triclinic Hf4Zr3SbO16 [P1, triclinic]
functional: r2SCAN
unit cell volume: 1102 Å³
number of atoms in the cell: 96

monoclinic ZrO2 [P21/c]
functional: r2SCAN+rVV10
cell volume V (12 atoms): 140.2 Å³

monoclinic silver magnesium gallium selenide AgMgGaSe3 [P2_1, monoclinic]
functional: HSE06
volume of the conventional unit cell (24 atoms): 614.4 Å³

tetragonal aluminum thiophosphate [P-42c, tetragonal]
functional: PET-MAD-S 1.6+D3(BJ) (machine-learned potential)
cell volume (12 atoms): 290.2 Å³
volume per atom: 24.18 Å³

tetragonal sodium manganese tin selenide Na2MnSnSe4 [I-4, tetragonal]
functional: r2SCAN
unit cell volume: 467.0 Å³
number of formula units Z: 2
volume per atom: 29.19 Å³

triclinic Tl2PdAs4Se8 [P-1, triclinic]
functional: r2SCAN+rVV10
unit cell volume (Z = 1): 411.4 Å³

cubic NiFe intermetallic [Pm-3m, cubic]
functional: mBEEF
cell volume: 22.77 Å³
number of formula units Z: 1

orthorhombic WRu3 intermetallic [Imm2, orthorhombic]
functional: PET-OMAD-S (machine-learned potential)
cell volume V (Z = 2): 111.4 Å³

Na4CuMn5O10 [P-1]
functional: r2SCAN
volume of the unit cell (Z = 1): 212.8 Å³

HfTaMo2 [Fm-3m]
functional: r2SCAN
unit cell volume (Z = 4): 276.6 Å³

CrVO4-type indium(III) phosphate [Cmcm, orthorhombic]
functional: PBEsol
cell volume V: 293.0 Å³
number of formula units Z: 4

triclinic scandium zirconium niobium carbide ScZr2NbC4 [P-1, triclinic]
functional: PBEsol
unit cell volume (Z = 2): 193.6 Å³
volume per atom: 12.10 Å³

BaMg2Bi2 [P-3m1]
functional: PBEsol
unit cell volume (5 atoms): 166.5 Å³

trigonal lithium iridium tin carbide Li4Ir3SnC [P3m1, trigonal]
functional: r2SCAN
conventional cell volume (9 atoms): 126.5 Å³

GePb3C3Sn [R3m]
functional: PBEsol
unit cell volume (hexagonal axes, Z = 3): 492.5 Å³

tetragonal TiPd5Cu4 intermetallic [P4/mmm, tetragonal]
functional: r2SCAN
unit cell volume (10 atoms): 136.9 Å³